Computed values

crystal	symmetry	system	theory	result
Tl3AgBe2F8	P-3m1, trigonal	-	r2SCAN	electron effective mass m_n* (density of states) 1.4 mₑ; effective density of states in the conduction band at 300 K 4.1e+19 cm^-3; CB1–CB2 separation 1.11 eV; hole density-of-states effective mass 49 mₑ; 300 K effective density of valence-band states N_V 8.5e+21 cm^-3; energy separation between the two highest valence bands 0.00 eV
Na2C2O4	P2_1/c, monoclinic	at 300 K	r2SCAN	upper cut-off frequency enclosing 90% of the integrated spectral thermal conductivity κ(ω) for 100 nm grains 157 cm^-1
NiCoF4	Cmmm, orthorhombic	-	r²SCAN+U	average frequency weighted by the Ni partial VDOS 234 cm^-1; average frequency weighted by the Co partial VDOS 225 cm^-1; average frequency weighted by the F partial VDOS 306 cm^-1
Nb4Cr2C3P3	C2/c, monoclinic	-	r2SCAN	average Bader charge of Nb 1.61 e; average Bader charge of Cr 1.16 e; average Bader charge of C -1.76 e; average Bader charge of P -1.16 e
VMoF6(10-10) slab	R-3, rhombohedral	4.5 Å film	HSE06	theoretical E_g 1.8 eV
Zr6CuSi2	P-62m	-	r2SCAN	DOS near E_F (about ±0.2 eV) 0.995 states/eV per atom
ZrNbO4F	P2221	-	r2SCAN	highest electromechanical coupling k² in the thickness-shear mode 0.1 %; largest effective e_31 of a substrate-clamped film 0.11 C/m²; maximum harvesting FOM (e_31,f)²/(ε_0ε_r) 0.09 GPa
Cs2NaNbF6	Fm-3m, cubic	-	r2SCAN	mean Bader basin volume V_Bader of Cs 31.5 Å³; mean Bader basin volume V_Bader of Na 8.3 Å³; mean Bader basin volume V_Bader of Nb 12.5 Å³; mean Bader basin volume V_Bader of F 15.2 Å³